OsIr3Al4 (space group I4/mmm) was studied in DFT-r2SCAN, where its unit cell volume (Z = 2) equals 214.1 Å³ and its volume per atom equals 13.38 Å³.